Simulation summary

Formula  Symmetry  System  Theory  Result
γ-GaSe  R3m  +2% uniaxial strain along [1-100]  r2SCAN+D3(BJ)  E_strain 2.830 meV atom⁻¹; tension-positive uniaxial stress 1.839 GPa
Al₃PAsSb  Cm, no. 8  [010], [001] shear strain component = +4.5%  PET-OMat-S+D3(BJ) (machine-learned potential)  E_strain 5.795 meV atom⁻¹; tangential stress 1.736 GPa